DFT results

When Nb₂ZrC₃ [P3̄m1] is calculated with PBEsol, the theoretical density is 7.516 g/cm³, the average nearest-neighbor distance is 2.248 Å, the unit cell dimension a is 3.195 Å, the c is 7.825 Å and the average distance from the Nb site to its 6 nearest neighbors is 2.237 Å.
We ran PBE on NaBaBi [P6₃mc] and found that its theoretical density is 5.49 g/cm³, its E_compound − E_competing phases is 43 meV/atom and its cohesive energy (E_coh) is 2.58 eV per atom.
We ran r2SCAN on Y₂Fe₅Ni₃B₂ [P6mm] and found that its theoretical density is 7.03 g/cm³, its E_compound − E_competing phases is 21 meV/atom, its cohesive energy (E_coh) is 5.11 eV per atom and its DOS(EF) is 0.39 per eV per atom.
We ran r2SCAN on MgCoH2 [P4/mmm] and found that its theoretical density is 4.27 g/cm³, its cohesive energy (E_coh) is 2.91 eV per atom and its DOS(EF) is 0.133 per eV per atom.
When CsCaGeSe₃ [P3̄1m] is calculated with PBE, the theoretical density is 3.93 g/cm³ and the cohesive energy (E_coh) is 3.53 eV per atom.
When MgTlBi [P4/nmm] is calculated with r2SCAN+rVV10, the theoretical density is 7.97 g/cm³ and the cohesive energy (E_coh) is 2.43 eV per atom.
When CuCo₄O₅ [C2/m] is calculated with r2SCAN+U, the theoretical density is 6.49 g/cm³ and the E_compound − E_competing phases is 45 meV/atom.
We ran r2SCAN on Zr₆CoSb₂ [P6̄2m] and found that its theoretical density is 7.38 g/cm³, its E_compound − E_competing phases is -34 meV/atom, its cohesive energy (E_coh) is 5.49 eV per atom and its DOS(EF) is 0.66 per eV per atom.
We ran r2SCAN on HfMnCo₂B [P4/mbm] and found that its theoretical density is 10.49 g/cm³, its cohesive energy (E_coh) is 5.47 eV per atom and its DOS(EF) is 0.44 per eV per atom.
We ran r2SCAN on RbSb₄F₁₃ [I4̄] and found that its theoretical density is 4.51 g/cm³, its E_compound − E_competing phases is 71 meV/atom and its cohesive energy (E_coh) is 3.76 eV per atom.
We ran r2SCAN+rVV10 on Bi₂In₂Te₂Se₃ [R3̄m] and found that its theoretical density is 6.63 g/cm³, its E_compound − E_competing phases is 50 meV/atom and its cohesive energy (E_coh) is 3.04 eV per atom.
When Ba₂InPaO₆ [Fm3̄m] is calculated with r2SCAN, the theoretical density is 7.39 g/cm³, the E_compound − E_competing phases is -54 meV/atom and the cohesive energy (E_coh) is 6.13 eV per atom.
We ran r2SCAN on aluminium arsenate [Cmmm] and found that its theoretical density is 5.13 g/cm³, its E_compound − E_competing phases is 10 meV/atom and its cohesive energy (E_coh) is 5.14 eV per atom. In the lab, AlAsO4 (alarsite, P3121) shows a density of 3.32 g/cm³.
When La₂MnGe₄ [Amm2] is calculated with r2SCAN, the theoretical density is 6.45 g/cm³, the E_compound − E_competing phases is 44 meV/atom, the cohesive energy (E_coh) is 4.48 eV per atom and the DOS(EF) is 0.37 per eV per atom.
We ran PBE on PbAl2O4 [Cm] and found that its theoretical density is 5.45 g/cm³, its E_compound − E_competing phases is 39 meV/atom and its cohesive energy (E_coh) is 5.61 eV per atom. Experiment gives PbAl2O4 (P21) a density of 5640 kg/m³.
When CuInTe2 [I-42d] is calculated with r2SCAN+rVV10, the theoretical density is 6.04 g/cm³, the E_compound − E_competing phases is -35 meV/atom and the cohesive energy (E_coh) is 3.28 eV per atom. Measurements on it find a density of 6 g/cm³ (chalcopyrite) and a cohesive energy of 2.78 eV per atom (mass spectrometry).
When CuMnF₄ [P2₁/c] is calculated with r2SCAN+U, the theoretical density is 4.78 g/cm³ and the E_compound − E_competing phases is 11 meV/atom.
We ran r2SCAN+U on Pb₂NiO₄ [P1̄] and found that its theoretical density is 8.40 g/cm³ and its E_compound − E_competing phases is 67 meV/atom.
We ran r2SCAN on In₂SiTe₅ [Imm2] and found that its theoretical density is 5.24 g/cm³, its E_compound − E_competing phases is 49 meV/atom and its cohesive energy (E_coh) is 2.89 eV per atom.
When Al(OH)F₂ [I4₁/amd] is calculated with r2SCAN, the theoretical density is 2.32 g/cm³, the E_compound − E_competing phases is 8 meV/atom and the cohesive energy (E_coh) is 5.04 eV per atom.
When La₈Mg₃Al₂Si₇ [Pm] is calculated with r2SCAN+rVV10, the theoretical density is 4.72 g/cm³, the E_compound − E_competing phases is 38 meV/atom, the cohesive energy (E_coh) is 4.70 eV per atom and the DOS(EF) is 0.42 per eV per atom.
When vanadia [P1] (no spin) is calculated with r2SCAN, the theoretical density is 3.66 g/cm³ and the cohesive energy (E_coh) is 5.79 eV per atom. In the lab, V2O5 (Pmmn) shows a density of 3.357 g/cm³ and a cohesive energy of 5.56 eV per atom.
We ran r2SCAN+U on CaFeO3 [R-3c] and found that its theoretical density is 4.46 g/cm³ and its DOS(EF) is 0.11 per eV per atom.
We ran PBEsol on Nb3Sb [Pm-3n] (-1.2% uniaxial strain along [001]) and found that its theoretical density is 9.313 g/cm³, its average nearest-neighbor distance is 2.682 Å, its shortest Nb–X distance (X in the first shell) is 2.587 Å, its longest Nb–neighbour distance in the first coordination sphere is 3.211 Å and its mean transverse normal strain is 0.321 %. Measurements on unstrained Nb3Sb (β-W, Pm-3n) find a density of 9.126 g/cm³.